r²SCAN gives Mg3InN3 (space group P21/c) a unit cell volume (Z = 4) of 375.5 Å³. r²SCAN gives AmBe₂F₈K₂ (space group R3̄m) a cell volume (hexagonal axes, 39 atoms) of 518.3 Å³. MACE-MPA-0 (machine-learned potential) gives NbO₆PbTi₂ (space group P4/mmm) a unit-cell volume (10 atoms) of 119.9 Å³. r²SCAN gives AuC₄N₄Rb₃ (space group R3c) a volume of the unit cell (hexagonal axes, 72 atoms) of 1601 Å³ and a volume per atom of 22.24 Å³. GGA-PBEsol gives bcc Au a unit-cell volume of 34.11 Å³, a number of atoms in the cell of 2 and a volume per atom of 17.06 Å³. r2SCAN+rVV10 gives Ge2As2Se (space group Cmc21) a volume of the unit cell of 484.8 Å³ and a number of atoms in the cell of 20. r²SCAN gives CaFe₄O₁₂Sr₃ (space group P4/mmm) a unit cell volume of 220.8 Å³ and a number of formula units Z of 1. vdW-DF3-opt2 gives C₅HfMo₂Si₂ (space group P3m1) a volume of the unit cell of 123.4 Å³ and a number of formula units Z of 1.